DFT results

[PBEsol] MoNbTa₄ [Amm2, no. 38]: volume of the unit cell = 206.3 Å³, number of formula units Z = 2
[rev-vdW-DF2] Lu2AuAlSe5 [P3m1]: volume of the unit cell = 213.7 Å³, number of formula units Z = 1